Simulation summary

Ti2NbRu6Al3 (space group P-3m1), (10-10) surface, film thickness 7.4 Å
functional: PET-MAD-S 1.6 (machine-learned potential)
surface formation energy: 3.06 J/m²

UCoP2 (space group P4/nmm), (100) surface, 5.5 Å film
functional: r2SCAN
remark: doubtful: the cell isn't fully relaxed
surface formation energy: 1.68 J/m²